At the r²SCAN+SOC level, ordered Ba<sub>0.2</sub>Ca<sub>0.8</sub>Te (space group #12) shows a valence spin splitting of 0.00 meV, a valence spin splitting coefficient α of 0.00 eV Å, a conduction spin splitting of 0.00 meV and a conduction spin splitting coefficient α of 0.00 eV Å.
At the r²SCAN+SOC level, Na3PaO4 (space group Fmmm) shows a valence spin splitting of 0.00 meV, a valence spin splitting coefficient α of 0.00 eV Å, a conduction spin splitting of 0.00 meV and a conduction spin splitting coefficient α of 0.00 eV Å.
At the r²SCAN+SOC level, InMgIO<sub>6</sub> (space group #163) shows a valence spin splitting of 0.00 meV, a valence spin splitting coefficient α of 0.00 eV Å, a conduction spin splitting of 0.00 meV and a conduction spin splitting coefficient α of 0.00 eV Å.
According to r²SCAN+SOC, In<sub>2</sub>PbTl<sub>2</sub>Cl<sub>6</sub> (space group #12) has a valence spin splitting of 0.00 meV, a valence spin splitting coefficient α of 0.00 eV Å, a conduction spin splitting of 0.00 meV and a conduction spin splitting coefficient α of 0.00 eV Å.
At the r²SCAN+SOC level, Cu2TeI4 (space group I4/m) shows a valence spin splitting of 0.00 meV, a valence spin splitting coefficient α of 0.00 eV Å, a conduction spin splitting of 0.00 meV and a conduction spin splitting coefficient α of 0.00 eV Å.
According to r²SCAN+SOC, C17H19NO2S (space group Cc) has a valence spin splitting of 0.00 meV and a conduction spin splitting of 0.00 meV.
At the r²SCAN+SOC level, BiRb<sub>3</sub>Sb<sub>2</sub>O<sub>6</sub> (space group #164) shows a valence spin splitting of 0.00 meV, a valence spin splitting coefficient α of 0.00 eV Å, a conduction spin splitting of 0.00 meV and a conduction spin splitting coefficient α of 0.00 eV Å.
According to r²SCAN+SOC, BiScO3 (space group R-3) has a valence spin splitting of 0.00 meV, a valence spin splitting coefficient α of 0.00 eV Å, a conduction spin splitting of 0.00 meV and a conduction spin splitting coefficient α of 0.00 eV Å.
According to r²SCAN+SOC, La<sub>2</sub>SrTe<sub>4</sub> (space group #74) has a valence spin splitting of 0.00 meV, a valence spin splitting coefficient α of 0.00 eV Å, a conduction spin splitting of 0.00 meV and a conduction spin splitting coefficient α of 0.00 eV Å.
According to r²SCAN+SOC, TaSeO<sub>5</sub> (space group #1) has a valence spin splitting of 0.00 meV and a conduction spin splitting of 86 meV.
According to r²SCAN+SOC, Sr3Al2N4 (space group Pnna) has a valence spin splitting of 0.00 meV, a valence spin splitting coefficient α of 0.00 eV Å, a conduction spin splitting of 0.00 meV and a conduction spin splitting coefficient α of 0.00 eV Å.
At the r²SCAN+SOC level, C<sub>13</sub>H<sub>10</sub>CdFNO<sub>5</sub> (space group #2) shows a valence spin splitting of 0.00 meV, a valence spin splitting coefficient α of 0.00 eV Å, a conduction spin splitting of 0.00 meV and a conduction spin splitting coefficient α of 0.00 eV Å.
At the r²SCAN+SOC level, RaSr4Ti5O15 (space group P4/mmm) shows a valence spin splitting of 0.00 meV, a valence spin splitting coefficient α of 0.00 eV Å, a conduction spin splitting of 0.00 meV and a conduction spin splitting coefficient α of 0.00 eV Å.
According to r²SCAN+SOC, C<sub>7</sub>H<sub>3</sub>NO<sub>4</sub>Pb (space group #14) has a valence spin splitting of 0.00 meV, a valence spin splitting coefficient α of 0.00 eV Å, a conduction spin splitting of 0.00 meV and a conduction spin splitting coefficient α of 0.00 eV Å.
At the r²SCAN+SOC level, KCuO (space group I4/mmm) shows a valence spin splitting of 0.00 meV, a valence spin splitting coefficient α of 0.00 eV Å, a conduction spin splitting of 0.00 meV and a conduction spin splitting coefficient α of 0.00 eV Å.
According to r²SCAN+SOC, C<sub>24</sub>H<sub>30</sub>N<sub>4</sub>NiO<sub>2</sub> (space group #2) has a valence spin splitting of 0.00 meV, a valence spin splitting coefficient α of 0.00 eV Å, a conduction spin splitting of 0.00 meV and a conduction spin splitting coefficient α of 0.00 eV Å.